Simulation summary

Compound, Symmetry, Theory, Result
V2WRu, P4/mmm, DFT (r2SCAN), mean Bader effective charge Q_B of V 0.94 e; mean Bader effective charge Q_B of W -0.62 e; mean Bader effective charge Q_B of Ru -1.26 e
K2TiTe2S, C2/c, r²SCAN+rVV10, mean Bader effective charge Q_B of K 0.81 e; mean Bader effective charge Q_B of Ti 1.61 e; mean Bader effective charge Q_B of Te -1.05 e; mean Bader effective charge Q_B of S -1.13 e
FeSc2VO6, P1, r²SCAN+U, mean Bader effective charge Q_B of Fe 1.48 e; mean Bader effective charge Q_B of Sc 2.10 e; mean Bader effective charge Q_B of V 2.19 e; mean Bader effective charge Q_B of O -1.31 e
Cu3Sn, I4/mmm, DFT (r2SCAN), mean Bader effective charge Q_B of Cu -0.07 e; mean Bader effective charge Q_B of Sn 0.21 e
KNaNp2Br8, P-1, r²SCAN+U, mean Bader effective charge Q_B of K 0.85 e; mean Bader effective charge Q_B of Na 0.89 e; mean Bader effective charge Q_B of Np 2.02 e; mean Bader effective charge Q_B of Br -0.72 e
Ag2CuAlTe4, I-4, r²SCAN+rVV10, mean Bader effective charge Q_B of Ag 0.13 e; mean Bader effective charge Q_B of Cu 0.24 e; mean Bader effective charge Q_B of Al 1.95 e; mean Bader effective charge Q_B of Te -0.61 e
Pd3Au2Zn, Cmmm, DFT (r2SCAN), mean Bader effective charge Q_B of Pd -0.08 e; mean Bader effective charge Q_B of Au -0.16 e; mean Bader effective charge Q_B of Zn 0.56 e
V6Cr5Ru, Immm, DFT (r2SCAN), mean Bader effective charge Q_B of V 0.58 e; mean Bader effective charge Q_B of Cr -0.35 e; mean Bader effective charge Q_B of Ru -1.69 e